DFT results

- orthorhombic V₁₂ZnAl₃ (space group No. 47): DFT-r2SCAN mean Bader basin volume (V) 13.2 Å³, mean Bader basin volume (Zn) 16.4 Å³, mean Bader basin volume (Al) 14.6 Å³
- hexagonal Sr₃IrIn₃Ge₂ (space group No. 189): DFT-r2SCAN mean Bader basin volume (Sr) 19.2 Å³, mean Bader basin volume (Ir) 29.7 Å³, mean Bader basin volume (In) 24.7 Å³, mean Bader basin volume (Ge) 32.2 Å³
- triclinic AuAlTe₂ (space group No. 1): r2SCAN+rVV10 mean Bader basin volume (Au) 29.0 Å³, mean Bader basin volume (Al) 7.8 Å³, mean Bader basin volume (Te) 42.7 Å³
- tetragonal ordered IrGa₀.₂Al₀.₈ (space group No. 123): DFT-r2SCAN mean Bader basin volume (Ir) 21.8 Å³, mean Bader basin volume (Ga) 9.6 Å³, mean Bader basin volume (Al) 4.1 Å³
- tetragonal Y₃W₂N₆ (space group No. 139): DFT-r2SCAN mean Bader basin volume (Y) 13.3 Å³, mean Bader basin volume (W) 11.8 Å³, mean Bader basin volume (N) 13.5 Å³
- trigonal AgCuSnF₆ (space group No. 163): DFT-r2SCAN mean Bader basin volume (Ag) 20.8 Å³, mean Bader basin volume (Cu) 13.0 Å³, mean Bader basin volume (Sn) 9.6 Å³, mean Bader basin volume (F) 15.2 Å³
- tetragonal ordered Hf₀.₅Ti₀.₅CuSi₂ (space group No. 99): DFT-r2SCAN mean Bader basin volume (Hf) 13.4 Å³, mean Bader basin volume (Ti) 9.9 Å³, mean Bader basin volume (Cu) 12.2 Å³, mean Bader basin volume (Si) 16.7 Å³
- orthorhombic NiGeSe (space group No. 29): DFT-r2SCAN mean Bader basin volume (Ni) 12.3 Å³, mean Bader basin volume (Ge) 16.2 Å³, mean Bader basin volume (Se) 20.3 Å³
- Li4Mn3Fe(BO3)4 (space group P1): r2SCAN+U mean Bader basin volume (Li) 3.0 Å³, mean Bader basin volume (Mn) 10.9 Å³, mean Bader basin volume (Fe) 10.7 Å³, mean Bader basin volume (B) 1.5 Å³, mean Bader basin volume (O) 14.8 Å³
- SrCeAg2F8 (space group Pmmm): DFT-r2SCAN mean Bader basin volume (Ag) 19.1 Å³, mean Bader basin volume (Sr) 16.5 Å³, mean Bader basin volume (Ce) 15.1 Å³, mean Bader basin volume (F) 14.2 Å³
- Ba2MgS3 (space group Pnma): r2SCAN+rVV10 mean Bader basin volume (Ba) 27.0 Å³, mean Bader basin volume (Mg) 6.1 Å³, mean Bader basin volume (S) 35.0 Å³
- triclinic CsSrCo₂Br₈ (space group No. 2): r2SCAN+U+rVV10 mean Bader basin volume (Cs) 39.4 Å³, mean Bader basin volume (Sr) 19.8 Å³, mean Bader basin volume (Co) 13.8 Å³, mean Bader basin volume (Br) 39.6 Å³